Computed values

DFT (r2SCAN) gives KSrBi2O6 (space group I-42m, #121) a volume of the unit cell (Z = 2) of 300.2 Å³.
r²SCAN+rVV10 predicts that ScB3S6 (space group P-31c, #163) has a volume of the unit cell of 449.6 Å³, a number of formula units Z of 2 and a volume per atom of 22.48 Å³.
hybrid DFT (HSE06) gives Ag3AsS4 (space group Pmn2_1, #31) a volume of the unit cell of 367.9 Å³, a number of atoms in the cell of 16 and a volume per atom of 23.00 Å³.
DFT (r2SCAN) gives BaSi7P10 (space group P1, #1) a volume of the unit cell of 371.5 Å³ and a number of atoms in the cell of 18.